Ca7Ge4Cl28 [P-1] / G0W0 from r²SCAN / theoretical least direct gap by G0W0, before the exciton 6.92 eV